Calculations on Ag<sub>3</sub>CdNiSe<sub>4</sub> (P-43m, No. 215) ((001)-layered antiferromagnetic order) with PBE yield a calculated density of 5.915 g cm⁻³ and a mean nearest-neighbour (NN) spacing of 2.566 Å. Calculations on TbHg<sub>6</sub>Tl (Fm-3m, No. 225) with r2SCAN yield a calculated density of 12.82 g cm⁻³ and a N(E<sub>F</sub>) of 0.587 per eV per atom. With r2SCAN, we obtain for Li<sub>2</sub>CdGeS<sub>4</sub> (Pmn2<sub>1</sub>, No. 31) a calculated density of 3.18 g cm⁻³, a formation energy with respect to competing phases of -29 meV/atom and a cohesive energy per atom of 3.49 eV atom⁻¹. With r²SCAN+rVV10, we obtain for Cs8Co2S5Cl3 (Cm) a calculated density of 3.77 g cm⁻³, a formation energy with respect to competing phases of 82 meV/atom and a cohesive energy per atom of 3.40 eV atom⁻¹. With PBE, we obtain for TlSbSe<sub>2</sub> (P2<sub>1</sub>/m, No. 11) a calculated density of 6.72 g cm⁻³, a formation energy with respect to competing phases of 18 meV/atom and a cohesive energy per atom of 2.82 eV atom⁻¹. Calculations on tetragonal ULi2F8 (I4/mmm) with r2SCAN yield a calculated density of 4.97 g cm⁻³ and a cohesive energy per atom of 4.74 eV atom⁻¹. With r²SCAN+rVV10, we obtain for CaSn<sub>3</sub>GeTe<sub>5</sub> (Cm, No. 8) a calculated density of 5.93 g cm⁻³, a formation energy with respect to competing phases of 45 meV/atom and a cohesive energy per atom of 3.44 eV atom⁻¹. Calculations on ScAg<sub>2</sub>Al (Fm-3m, No. 225) with PBE yield a calculated density of 6.62 g cm⁻³, a formation energy with respect to competing phases of -18 meV/atom, a cohesive energy per atom of 3.49 eV atom⁻¹ and a N(E<sub>F</sub>) of 0.41 per eV per atom. Calculations on Ru<sub>2</sub>AlSi (Fm-3m, No. 225) with r2SCAN yield a calculated density of 8.45 g cm⁻³, a formation energy with respect to competing phases of 9 meV/atom, a cohesive energy per atom of 5.97 eV atom⁻¹ and a N(E<sub>F</sub>) of 0.40 per eV per atom. With r²SCAN+rVV10, we obtain for rocksalt cadmium(II) sulfide (Fm-3m, No. 225) a calculated density of 6.00 g cm⁻³, a formation energy with respect to competing phases of 38 meV/atom and a cohesive energy per atom of 2.95 eV atom⁻¹. As measured, CdS (P63mc) has a cohesive energy of 2.84 eV per atom (heats of formation). As measured, CdS (hexagonal, P63mc) has a density of 4.826 g/cm³ (single crystal, 298 K). Calculations on ScBeSi (P6<sub>3</sub>/mmc, No. 194) with r2SCAN yield a calculated density of 3.01 g cm⁻³, a formation energy with respect to competing phases of -32 meV/atom, a cohesive energy per atom of 4.79 eV atom⁻¹ and a N(E<sub>F</sub>) of 0.41 per eV per atom. With r2SCAN, we obtain for VAl<sub>3</sub>B<sub>4</sub> (R-3m, No. 166) a calculated density of 3.57 g cm⁻³, a formation energy with respect to competing phases of 100 meV/atom, a cohesive energy per atom of 5.24 eV atom⁻¹ and a N(E<sub>F</sub>) of 0.34 per eV per atom. With PBE, we obtain for Y<sub>3</sub>ScO<sub>6</sub> (R-3, No. 148) a calculated density of 4.73 g cm⁻³ and a cohesive energy per atom of 7.12 eV atom⁻¹. Calculations on PaIr<sub>2</sub>BeB (I4mm, No. 107) with r2SCAN yield a calculated density of 14.99 g cm⁻³, a cohesive energy per atom of 6.82 eV atom⁻¹ and a N(E<sub>F</sub>) of 0.779 per eV per atom. With r2SCAN, we obtain for Ti<sub>2</sub>CdN (P6<sub>3</sub>/mmc, No. 194) a calculated density of 6.47 g cm⁻³, a formation energy with respect to competing phases of -16 meV/atom, a cohesive energy per atom of 4.92 eV atom⁻¹ and a N(E<sub>F</sub>) of 0.48 per eV per atom. With r2SCAN, we obtain for CsAcMgTe<sub>3</sub> (Cmcm, No. 63) a calculated density of 4.90 g cm⁻³, a formation energy with respect to competing phases of 7 meV/atom and a cohesive energy per atom of 3.67 eV atom⁻¹. Calculations on TlTaOI<sub>4</sub> (C2, No. 5) with r²SCAN+rVV10 yield a calculated density of 6.75 g cm⁻³, a formation energy with respect to competing phases of 0 meV/atom and a cohesive energy per atom of 3.88 eV atom⁻¹. Calculations on LuZrHgGa<sub>2</sub> (Pmc2<sub>1</sub>, No. 26) with r2SCAN yield a calculated density of 10.07 g cm⁻³, a formation energy with respect to competing phases of 47 meV/atom, a cohesive energy per atom of 3.79 eV atom⁻¹ and a N(E<sub>F</sub>) of 0.50 per eV per atom. Calculations on Ca<sub>4</sub>CoO<sub>5</sub> (C2/m, No. 12) with r²SCAN+U+rVV10 yield a calculated density of 3.90 g cm⁻³ and a formation energy with respect to competing phases of 42 meV/atom. Calculations on Ca<sub>2</sub>ThP<sub>2</sub> (R-3m, No. 166) with r²SCAN+rVV10 yield a calculated density of 4.16 g cm⁻³, a cohesive energy per atom of 4.88 eV atom⁻¹ and a N(E<sub>F</sub>) of 0.432 per eV per atom. With r2SCAN, we obtain for inverse spinel magnesium thioindate (Imma, No. 74) a calculated density of 4.07 g cm⁻³, a formation energy with respect to competing phases of -16 meV/atom and a cohesive energy per atom of 3.66 eV atom⁻¹. Experiment gives MgIn2S4 (spinel, Fd-3m) a density of 4.132 g/cm³ (X-ray density). Calculations on SnOF<sub>2</sub> (C2/c, No. 15) with r²SCAN+rVV10 yield a calculated density of 5.46 g cm⁻³, a formation energy with respect to competing phases of 53 meV/atom and a cohesive energy per atom of 4.37 eV atom⁻¹. In experiments on SnOF2 (cubic), the density is 4.77 g/cm³. With PBE, we obtain for LiNiB (P6<sub>2</sub>22, No. 180) a calculated density of 4.27 g cm⁻³, a cohesive energy per atom of 4.48 eV atom⁻¹ and a N(E<sub>F</sub>) of 0.18 per eV per atom. Calculations on TlCrCl<sub>3</sub> (C2/c, No. 15) with r2SCAN yield a calculated density of 4.63 g cm⁻³ and a cohesive energy per atom of 3.23 eV atom⁻¹.